Simulation summary

r2SCAN+rVV10 with HSE06 band edges gives La on Ca's site in BaCaMgSbP (space group Cmc21) (in the growth that favours it most) a ΔHf (EF = E_VBM + Eg/2) of 0.05 eV.
r2SCAN and r2SCAN+rVV10 predicts that CuAu-ordered copper aluminum selenide has an electronic contribution to the dielectric constant of 6.11, an ionic dielectric constant of 2.45, a refractive index (RI) of 2.47, a birefringence δ of 0.268, a normal-incidence reflectivity from ε∞ of 0.180 and a clamped-ion polarisability of 12.8 Å³ per formula unit. In the lab, CuAlSe2 (I-42d) shows an electronic permittivity of 6.3 (298 K, from refractive index squared). In the lab, CuAlSe2 (chalcopyrite, I-42d) shows a refractive index of 2.6.